{"compound": "NaLaRu2O6", "space_group": "No. 123", "method": "DFT-r2SCAN", "magnetic moment [μB per formula unit]": 0.00}
{"compound": "NaBiTe2", "space_group": "No. 166", "method": "r²SCAN+rVV10", "magnetic moment [μB per formula unit]": 0.00}
{"compound": "Cs2S3", "space_group": "No. 36", "method": "r²SCAN+rVV10", "magnetic moment [μB per formula unit]": 0.00}
{"compound": "BaPbSnTeSe2", "space_group": "No. 156", "method": "r²SCAN+rVV10", "magnetic moment [μB per formula unit]": 0.00}
{"compound": "Pd15Te4", "space_group": "No. 220", "method": "DFT-r2SCAN", "magnetic moment [μB per formula unit]": 0.00}
{"compound": "AuF5", "space_group": "No. 15", "method": "r²SCAN+rVV10", "remark": "the magnetic order is undecided", "magnetic moment [μB per formula unit]": 0.51}
{"compound": "MnFe4Pt3Co4", "space_group": "Pmmm", "method": "DFT-r2SCAN", "remark": "another spin order may be lower", "magnetic moment [μB per formula unit]": 24.34}
{"compound": "La2ScAg", "space_group": "P4mm", "method": "DFT-r2SCAN", "magnetic moment [μB per formula unit]": 0.00}
{"compound": "NiFe2O4", "space_group": "Ima2", "method": "r²SCAN+U", "magnetic moment [μB per formula unit]": 8.00}
{"compound": "Mg2TiSnO6", "space_group": "No. 148", "method": "DFT-r2SCAN", "magnetic moment [μB per formula unit]": 0.00}
{"compound": "Ba2ScOsO6", "space_group": "Fm-3m", "method": "DFT-HSE06", "magnetic moment [μB per formula unit]": 0.00}
{"compound": "TiCoGe", "space_group": "P-62m", "method": "DFT-PBEsol", "magnetic moment [μB per formula unit]": 0.25}
{"compound": "Cr2O3(SO4)2", "space_group": "No. 2", "method": "r²SCAN+U", "magnetic moment [μB per formula unit]": 0.00}
{"compound": "HfTi2VO8", "space_group": "No. 65", "method": "DFT-r2SCAN", "remark": "another spin order may be lower", "magnetic moment [μB per formula unit]": 1.00}
{"compound": "Sc5CoPd2", "space_group": "No. 55", "method": "DFT-r2SCAN", "magnetic moment [μB per formula unit]": 0.00}
{"compound": "Ti3Sn2C2", "space_group": "No. 164", "method": "DFT-PBE", "magnetic moment [μB per formula unit]": 0.00}